First-principles data

According to PET-OMAD-S (machine-learned potential), In3Sn (I4/mmm) (remark: doubtful: the cell and its end members may not have kept one structure) has an alloy formation energy referenced to the I4/mmm phases of indium and tin of 4.415 meV/atom.